TiTa2S6 (space group P-31m) by r²SCAN+rVV10 → cell volume (9 atoms) 174.8 Å³, volume per atom 19.42 Å³
MgAl2O4 spinel (space group Fd-3m) by DFT-r2SCAN → cell volume (Z = 8) 528.1 Å³
BaPt3Zn2 (space group Cmcm) by optB86b-vdW → cell volume 479.0 Å³, number of formula units Z 4
BaSrPb4Te6 (space group C2/m) by DFT-HSE06 → cell volume 881.3 Å³, number of formula units Z 2
W2Re2CN (space group P-6m2) by DFT-PBEsol → cell volume (Z = 1) 70.02 Å³
C4H4CuN2O4Re (space group P21/c) by r²SCAN+rVV10 → cell volume (Z = 4) 737.9 Å³, volume per atom 11.53 Å³
SnSiO4 (space group Cc) by MACE-MPA-0 (machine-learned potential) → cell volume 444.5 Å³, number of formula units Z 4
Cs2CaH4 (space group I4/mmm) by DFT-HSE06 → cell volume 330.0 Å³, number of atoms in the cell 14
Hg8S7Se (space group P3m1) by SevenNet-l3i5 (machine-learned potential) → cell volume 440.7 Å³, number of formula units Z 1
ordered In0.75Ga0.25P (space group P-43m) by DFT-PBEsol → cell volume 191.8 Å³, number of atoms in the cell 8, volume per atom 23.98 Å³
La2Al2Si3 (space group C2/m) by DFT-r2SCAN → cell volume 649.3 Å³, number of formula units Z 4, volume per atom 23.19 Å³
Mo2SiGe (space group P2/m) by DFT-HSE06 → cell volume 58.73 Å³, number of formula units Z 1, volume per atom 14.68 Å³